Calculated properties

Compound & Symmetry & Functional & Remark & Result \\
\hline
SiP (silicon monophosphide) & R-3m, rhombohedral & DFT-LDA & - & unit cell volume (hexagonal axes, 12 atoms) 232.6 Å³; volume per atom 19.38 Å³ \\
Pd3CuIr4 & Fmm2, orthorhombic & r²SCAN & - & volume of the conventional unit cell 455.7 Å³; number of atoms in the cell 32 \\
BiNb2Ti4 & C2, monoclinic & r²SCAN & - & volume of the unit cell 521.6 Å³; number of atoms in the cell 28 \\
Al4P3As & Cm & PET-MAD-S 1.6 (machine-learned potential) & - & unit-cell volume 337.4 Å³; number of formula units Z 2 \\
Co3ScZr2 & Immm, orthorhombic & GGA-PBEsol & - & cell volume V (Z = 2) 182.7 Å³; volume per atom 15.22 Å³ \\
Al3InP3As & Amm2, orthorhombic & r²SCAN & - & unit cell volume 357.3 Å³; number of formula units Z 2; volume per atom 22.33 Å³ \\
Hf2SiN4 & I-42d, tetragonal & PET-OMAD-S+D3(BJ) (machine-learned potential) & - & unit cell volume 333.2 Å³; number of atoms in the cell 28 \\
GaTi2LaC & P4/mmm, tetragonal & PET-OMat-S (machine-learned potential) & - & volume of the conventional unit cell 94.94 Å³; number of atoms in the cell 5 \\
TaScCl8 & P2, monoclinic & PET-OMat-S+D3(BJ) (machine-learned potential) & - & volume of the conventional unit cell (10 atoms) 264.4 Å³ \\
Ga3PtMg3Ge2 & P-62m, hexagonal & r²SCAN & - & unit cell volume 158.4 Å³; number of formula units Z 1; volume per atom 17.60 Å³ \\
RbF (rubidium fluoride) & F-43m, cubic & GGA-PBE & - & volume of the unit cell 248.5 Å³; number of formula units Z 4 \\
RuOsAs4 & P2/m, monoclinic & PET-MAD-S 1.6 (machine-learned potential) & - & cell volume (Z = 1) 102.6 Å³ \\
Au3BiI6 & R-3, rhombohedral & r2SCAN+rVV10 & - & volume of the conventional unit cell (hexagonal axes, 30 atoms) 1105 Å³ \\
Al3Cu2Ca2 & C2/m, monoclinic & r²SCAN & - & unit-cell volume (Z = 2) 274.5 Å³ \\
AlCd2CuTe4 & I-42m, tetragonal & r²SCAN & - & volume of the conventional unit cell (Z = 2) 495.5 Å³; volume per atom 30.97 Å³ \\
RhFe3 & Fm-3m, cubic & GGA-PBEsol & - & unit cell volume (Z = 4) 194.3 Å³ \\
Al7O9 & C2/m, monoclinic & r²SCAN & - & unit cell volume (64 atoms) 662.4 Å³ \\
MnIr & P4/mmm, tetragonal & SCAN & - & volume of the conventional unit cell 25.83 Å³; number of atoms in the cell 2; volume per atom 12.91 Å³ \\
Pb4CaTe5 & I4/mmm & HSE & - & volume of the conventional unit cell (20 atoms) 685.6 Å³ \\
zinc-blende ZnSe & F-43m & GGA-PBE & - & unit-cell volume (8 atoms) 188.3 Å³; volume per atom 23.53 Å³ \\
La3PAs2 & Immm, orthorhombic & HSE & - & cell volume (12 atoms) 346.7 Å³ \\
AgRbS3 & C2/c, monoclinic & DFT-LDA & - & volume of the unit cell 478.2 Å³; number of formula units Z 4 \\
Zn2PI & P3m1 & GGA-PBEsol & - & unit-cell volume (4 atoms) 100.5 Å³; volume per atom 25.13 Å³ \\
ZnYSiN3 & Cc, monoclinic & revPBE & - & unit-cell volume 309.1 Å³; number of atoms in the cell 24 \\
NbPt3S8 & P-3m1 & DFT-LDA & doubtful: it relaxed to a cell whose proportions differ from the given one's by over 8% & volume of the unit cell (Z = 1) 215.2 Å³ \\
ilmenite cadmium metatitanate & R-3, rhombohedral & r²SCAN & - & conventional cell volume (hexagonal axes, 30 atoms) 354.6 Å³; volume per atom 11.82 Å³ \\
BiCdAsO5 & P-1, triclinic & GGA-PBEsol & - & unit-cell volume (16 atoms) 231.7 Å³; volume per atom 14.48 Å³ \\
orthorhombic tridymite (silicon(IV) oxide) & C2221, orthorhombic & GGA-PBE & - & unit cell volume (Z = 8) 377.2 Å³; volume per atom 15.72 Å³ \\
Cd3S2Se & Imm2, orthorhombic & Stillinger-Weber (force field) & - & unit cell volume 309.0 Å³; number of atoms in the cell 12; volume per atom 25.75 Å³ \\
alpha-gallium oxide hydroxide & - & r2SCAN+rVV10 & - & unit cell volume 129.8 Å³; number of atoms in the cell 16 \\
Sc2S3 (discandium trisulfide) & R-3c, rhombohedral & r2SCAN+D3(BJ)-ATM & - & unit cell volume (hexagonal axes, Z = 6) 628.3 Å³ \\
Mo3W & Cmmm, orthorhombic & EAM (force field) & - & unit-cell volume 125.8 Å³; number of formula units Z 2 \\